{"compound": "Ga₃PdLa₃Ge₂", "space_group": "P-62m", "method": "r2SCAN", "resistivity times mean free path along worst axis [×10⁻¹⁶ Ω m²]": 30.7}
{"compound": "GaIr", "space_group": "C2/m", "method": "r2SCAN", "resistivity times mean free path along worst axis [×10⁻¹⁶ Ω m²]": 13.8}